Simulation summary

[PBEsol] orthorhombic intermetallic MoAu3 in Pmmn, #59 (remark: another spin order may be lower): total spin moment = 0.85 μB per formula unit
[r2SCAN+rVV10] LaPO4 in P6222: magnetic moment = 0.00 μB per formula unit
[r2SCAN] monoclinic Th4Pt3AuCdBi in Pm, #6: total magnetic moment = 0.00 μB per formula unit
[r2SCAN] trigonal potassium titanium telluride (KTiTe2) in P-3m1, #164 (remark: the magnetic order is undecided): magnetic moment per formula unit = 1.0 μB
[GAM] trigonal intermetallic TaMoFe4 in P-3m1, #164: total magnetic moment = 9.83 μB/formula unit
[TASK] rhombohedral potassium gadolinium telluride (KGdTe2) in R-3m, #166 (remark: other calculations of this phase find no net moment): net magnetic moment = 7.0 μB/formula unit
[r2SCAN] orthorhombic lithium tantalum tungsten oxide (LiTaWO6) in Cmm2, #35: net magnetic moment = 0.00 μB per formula unit
[PBEsol] C15 PuAl2 (remark: not the ground state): magnetic moment per formula unit = 5.50 μB
[r2SCAN] Cu2InAlSe2S2 in C2: magnetic moment = 0.00 μB per formula unit
[RPBE] Co2Cu in P-3m1 (remark: other calculations of this phase find no net moment): net moment = 3.32 μB/formula unit
[r2SCAN] trigonal cerium bismuth sulfide (Ce3Bi2S) in P-3m1, #164 (remark: the magnetic order is undecided): magnetic moment = 1.4 μB per formula unit
[r2SCAN+rVV10] rhombohedral sodium strontium chloride (NaSrCl3) in R-3, #148: net moment per formula unit = 0.00 μB